P-type transport in Cu₃S₃Sc (R3̄) was studied in r²SCAN + SOC (remark: The undoped crystal's own electrons and holes change the coefficient by 10 μV/K or more up to 10¹⁸ per cm³ at 900 K, and the second set's often at heavier doping and lower temperature too. Those values hang on the gap, and on giving electrons and holes the same relaxation time. r2SCAN usually makes a gap too narrow. HSE06 gives these bands a gap of 1.95 eV), where its 900 K Seebeck coefficient when doped to 1e+18 carriers per cubic centimeter equals 676 uV/K, its 900 K Seebeck coefficient when doped to 1e+19 carriers per cubic centimeter equals 533 uV/K, its 900 K Seebeck coefficient when doped to 1e+20 carriers per cubic centimeter equals 338 uV/K and its 900 K Seebeck coefficient when doped to 1e+21 carriers per cubic centimeter equals 158 uV/K.

Electron carriers in CaGe₂Rh₂ (I4/mmm) was studied in r²SCAN + SOC (remark: The undoped crystal's own electrons and holes change the coefficient by 10 μV/K or more up to 10²¹ per cm³ at 300 K, up to 10²¹ at 600 K and up to 10²¹ at 900 K, and the second set's often at heavier doping and lower temperature too. Those values, of which some even have their sign reversed, hang on the overlap, and on giving electrons and holes the same relaxation time. HSE06 gives these bands no gap), where its 900 K Seebeck coefficient when doped to 1e+18 carriers per cubic centimeter equals 1 uV/K, its 900 K Seebeck coefficient when doped to 1e+19 carriers per cubic centimeter equals 1 uV/K, its 900 K Seebeck coefficient when doped to 1e+20 carriers per cubic centimeter equals 2 uV/K and its 900 K Seebeck coefficient when doped to 1e+21 carriers per cubic centimeter equals 2 uV/K.

Holes in Ca(HSeO3)2·H2O (P-1) was studied in r²SCAN + SOC (remark: The holes are so heavy that they may hop rather than move in bands, which the calculation assumes), where its 900 K Seebeck coefficient when doped to 1e+18 carriers per cubic centimeter equals 784 uV/K, its 900 K Seebeck coefficient when doped to 1e+19 carriers per cubic centimeter equals 586 uV/K, its 900 K Seebeck coefficient when doped to 1e+20 carriers per cubic centimeter equals 387 uV/K and its 900 K Seebeck coefficient when doped to 1e+21 carriers per cubic centimeter equals 185 uV/K.

Within HSE06 + SOC, electron carriers in BaGaO₇ScZn₃ (P6₃mc) is found to have a 900 K Seebeck coefficient when doped to 1e+18 carriers per cubic centimeter of -503 uV/K, a 900 K Seebeck coefficient when doped to 1e+19 carriers per cubic centimeter of -308 uV/K and a 900 K Seebeck coefficient when doped to 1e+20 carriers per cubic centimeter of -134 uV/K.

Within HSE06 + SOC, holes in AgIn5Te8 (P-42m) is found to have a 900 K Seebeck coefficient when doped to 1e+18 carriers per cubic centimeter of 590 uV/K, a 900 K Seebeck coefficient when doped to 1e+19 carriers per cubic centimeter of 475 uV/K, a 900 K Seebeck coefficient when doped to 1e+20 carriers per cubic centimeter of 291 uV/K and a 900 K Seebeck coefficient when doped to 1e+21 carriers per cubic centimeter of 124 uV/K.

Electrons in 3R-CaSi2 (R-3m) was studied in r²SCAN + SOC (remark: The undoped crystal's own electrons and holes change the coefficient by 10 μV/K or more up to 10²¹ per cm³ at 300 K, up to 10²¹ at 600 K and up to 10²¹ at 900 K, and the second set's often at heavier doping and lower temperature too. Those values hang on the overlap, and on giving electrons and holes the same relaxation time. r2SCAN can close a real gap), where its 900 K Seebeck coefficient when doped to 1e+18 carriers per cubic centimeter equals -61 uV/K, its 900 K Seebeck coefficient when doped to 1e+19 carriers per cubic centimeter equals -61 uV/K, its 900 K Seebeck coefficient when doped to 1e+20 carriers per cubic centimeter equals -64 uV/K and its 900 K Seebeck coefficient when doped to 1e+21 carriers per cubic centimeter equals -73 uV/K.

Within HSE06 + SOC, electron carriers in InScTe₃ (Cmc2₁) is found to have a 900 K Seebeck coefficient when doped to 1e+18 carriers per cubic centimeter of -482 uV/K, a 900 K Seebeck coefficient when doped to 1e+19 carriers per cubic centimeter of -452 uV/K, a 900 K Seebeck coefficient when doped to 1e+20 carriers per cubic centimeter of -258 uV/K and a 900 K Seebeck coefficient when doped to 1e+21 carriers per cubic centimeter of -85 uV/K.

P-type transport in As₂Ge₃Se₆ (R3̄m) was studied in HSE06 + SOC, where its 900 K Seebeck coefficient when doped to 1e+18 carriers per cubic centimeter equals 67 uV/K, its 900 K Seebeck coefficient when doped to 1e+19 carriers per cubic centimeter equals 269 uV/K, its 900 K Seebeck coefficient when doped to 1e+20 carriers per cubic centimeter equals 230 uV/K and its 900 K Seebeck coefficient when doped to 1e+21 carriers per cubic centimeter equals 105 uV/K.

Within r²SCAN + SOC, p-type transport in C₂H₃CuN₄ (P2₁/c) is found to have a 900 K Seebeck coefficient when doped to 1e+18 carriers per cubic centimeter of 786 uV/K, a 900 K Seebeck coefficient when doped to 1e+19 carriers per cubic centimeter of 588 uV/K, a 900 K Seebeck coefficient when doped to 1e+20 carriers per cubic centimeter of 389 uV/K and a 900 K Seebeck coefficient when doped to 1e+21 carriers per cubic centimeter of 188 uV/K.

P-type transport in Mg₈N₆Zn (P6₃/mcm) was studied in HSE06 + SOC, where its 900 K Seebeck coefficient when doped to 1e+18 carriers per cubic centimeter equals 784 uV/K, its 900 K Seebeck coefficient when doped to 1e+19 carriers per cubic centimeter equals 585 uV/K, its 900 K Seebeck coefficient when doped to 1e+20 carriers per cubic centimeter equals 387 uV/K and its 900 K Seebeck coefficient when doped to 1e+21 carriers per cubic centimeter equals 188 uV/K.

Within r²SCAN + SOC, p-type transport in BaGe₇P₁₂ (R3̄) (remark: The undoped crystal's own electrons and holes change the coefficient by 10 μV/K or more up to 10¹⁸ per cm³ at 900 K, and the second set's often at heavier doping and lower temperature too. Those values hang on the gap, and on giving electrons and holes the same relaxation time. r2SCAN usually makes a gap too narrow. HSE06 gives these bands a gap of 1.62 eV) is found to have a 900 K Seebeck coefficient when doped to 1e+18 carriers per cubic centimeter of 670 uV/K, a 900 K Seebeck coefficient when doped to 1e+19 carriers per cubic centimeter of 497 uV/K, a 900 K Seebeck coefficient when doped to 1e+20 carriers per cubic centimeter of 303 uV/K and a 900 K Seebeck coefficient when doped to 1e+21 carriers per cubic centimeter of 128 uV/K.

Within DFT-HSE06, electron carriers in CsS₂Tb (R3̄m) is found to have a 900 K Seebeck coefficient when doped to 1e+18 carriers per cubic centimeter of -654 uV/K, a 900 K Seebeck coefficient when doped to 1e+19 carriers per cubic centimeter of -456 uV/K, a 900 K Seebeck coefficient when doped to 1e+20 carriers per cubic centimeter of -262 uV/K and a 900 K Seebeck coefficient when doped to 1e+21 carriers per cubic centimeter of -99 uV/K.

Within DFT-HSE06, p-type transport in KNdO₃Pd (C2/m) is found to have a 900 K Seebeck coefficient when doped to 1e+18 carriers per cubic centimeter of 814 uV/K, a 900 K Seebeck coefficient when doped to 1e+19 carriers per cubic centimeter of 616 uV/K, a 900 K Seebeck coefficient when doped to 1e+20 carriers per cubic centimeter of 418 uV/K and a 900 K Seebeck coefficient when doped to 1e+21 carriers per cubic centimeter of 220 uV/K.

Holes in weberite-type La3TaO7 (Cmcm) was studied in HSE06 + SOC, where its 900 K Seebeck coefficient when doped to 1e+18 carriers per cubic centimeter equals 761 uV/K, its 900 K Seebeck coefficient when doped to 1e+19 carriers per cubic centimeter equals 563 uV/K, its 900 K Seebeck coefficient when doped to 1e+20 carriers per cubic centimeter equals 365 uV/K and its 900 K Seebeck coefficient when doped to 1e+21 carriers per cubic centimeter equals 172 uV/K.

Within r²SCAN + SOC, p-type transport in Ruddlesden-Popper Ba₂O₄Sn is found to have a 900 K Seebeck coefficient when doped to 1e+18 carriers per cubic centimeter of 857 uV/K, a 900 K Seebeck coefficient when doped to 1e+19 carriers per cubic centimeter of 659 uV/K, a 900 K Seebeck coefficient when doped to 1e+20 carriers per cubic centimeter of 461 uV/K and a 900 K Seebeck coefficient when doped to 1e+21 carriers per cubic centimeter of 265 uV/K.

Within HSE06 + SOC, holes in CaTi(SO4)3 (R3c) (remark: The holes are so heavy that they may hop rather than move in bands, which the calculation assumes) is found to have a 900 K Seebeck coefficient when doped to 1e+18 carriers per cubic centimeter of 824 uV/K, a 900 K Seebeck coefficient when doped to 1e+19 carriers per cubic centimeter of 626 uV/K, a 900 K Seebeck coefficient when doped to 1e+20 carriers per cubic centimeter of 427 uV/K and a 900 K Seebeck coefficient when doped to 1e+21 carriers per cubic centimeter of 227 uV/K.

P-type transport in Al₂Ca₄O₁₁Si₂ (C2) was studied in r²SCAN + SOC, where its 900 K Seebeck coefficient when doped to 1e+18 carriers per cubic centimeter equals 848 uV/K, its 900 K Seebeck coefficient when doped to 1e+19 carriers per cubic centimeter equals 650 uV/K, its 900 K Seebeck coefficient when doped to 1e+20 carriers per cubic centimeter equals 451 uV/K and its 900 K Seebeck coefficient when doped to 1e+21 carriers per cubic centimeter equals 250 uV/K.

Within r²SCAN + SOC, electrons in Y3AlO6 (Cmc21) is found to have a 900 K Seebeck coefficient when doped to 1e+18 carriers per cubic centimeter of -749 uV/K, a 900 K Seebeck coefficient when doped to 1e+19 carriers per cubic centimeter of -551 uV/K, a 900 K Seebeck coefficient when doped to 1e+20 carriers per cubic centimeter of -355 uV/K and a 900 K Seebeck coefficient when doped to 1e+21 carriers per cubic centimeter of -168 uV/K.

Within r²SCAN + SOC, p-type transport in AsBBaO₅ (P3₁21) is found to have a 900 K Seebeck coefficient when doped to 1e+18 carriers per cubic centimeter of 740 uV/K, a 900 K Seebeck coefficient when doped to 1e+19 carriers per cubic centimeter of 542 uV/K, a 900 K Seebeck coefficient when doped to 1e+20 carriers per cubic centimeter of 342 uV/K and a 900 K Seebeck coefficient when doped to 1e+21 carriers per cubic centimeter of 132 uV/K.

Within HSE06 + SOC, electron carriers in rock-salt SeSr is found to have a 900 K Seebeck coefficient when doped to 1e+18 carriers per cubic centimeter of -629 uV/K, a 900 K Seebeck coefficient when doped to 1e+19 carriers per cubic centimeter of -431 uV/K, a 900 K Seebeck coefficient when doped to 1e+20 carriers per cubic centimeter of -239 uV/K and a 900 K Seebeck coefficient when doped to 1e+21 carriers per cubic centimeter of -83 uV/K.

Within HSE06 + SOC, p-type transport in Hf₃O₁₀Sr₄ (I4/mmm) is found to have a 900 K Seebeck coefficient when doped to 1e+18 carriers per cubic centimeter of 827 uV/K, a 900 K Seebeck coefficient when doped to 1e+19 carriers per cubic centimeter of 629 uV/K, a 900 K Seebeck coefficient when doped to 1e+20 carriers per cubic centimeter of 431 uV/K and a 900 K Seebeck coefficient when doped to 1e+21 carriers per cubic centimeter of 241 uV/K.

Within HSE06 + SOC, electron carriers in Ge₂MgO₆Zn (C2/c) is found to have a 900 K Seebeck coefficient when doped to 1e+18 carriers per cubic centimeter of -499 uV/K, a 900 K Seebeck coefficient when doped to 1e+19 carriers per cubic centimeter of -303 uV/K and a 900 K Seebeck coefficient when doped to 1e+20 carriers per cubic centimeter of -128 uV/K.

Within HSE06 + SOC, electron carriers in Se₄Te₃ (C2/m) is found to have a 900 K Seebeck coefficient when doped to 1e+18 carriers per cubic centimeter of 7 uV/K, a 900 K Seebeck coefficient when doped to 1e+19 carriers per cubic centimeter of 8 uV/K, a 900 K Seebeck coefficient when doped to 1e+20 carriers per cubic centimeter of 9 uV/K and a 900 K Seebeck coefficient when doped to 1e+21 carriers per cubic centimeter of 20 uV/K.

Within r²SCAN + SOC, p-type transport in Br₂Hg (P3̄m1) is found to have a 900 K Seebeck coefficient when doped to 1e+18 carriers per cubic centimeter of 856 uV/K, a 900 K Seebeck coefficient when doped to 1e+19 carriers per cubic centimeter of 658 uV/K, a 900 K Seebeck coefficient when doped to 1e+20 carriers per cubic centimeter of 461 uV/K and a 900 K Seebeck coefficient when doped to 1e+21 carriers per cubic centimeter of 270 uV/K.